{"compound": "GeF2", "space_group": "Fm-3m", "method": "MACE-MPA-0 (machine-learned potential)", "cell volume (Z = 4) [Å³]": 169.7, "volume per atom [Å³]": 14.14}
{"compound": "AlCrGeSe5", "space_group": "P-1", "method": "r²SCAN+rVV10", "unit cell volume [Å³]": 754.2, "number of formula units Z": 4}
{"compound": "Ba4PdAs2", "space_group": "I-42d", "method": "r²SCAN+rVV10", "unit cell volume [Å³]": 956.2, "number of formula units Z": 4, "volume per atom [Å³]": 34.15}
{"compound": "Hf2TiO5", "space_group": "P1", "method": "r²SCAN+U", "conventional cell volume (Z = 7) [Å³]": 677.0, "volume per atom [Å³]": 12.09}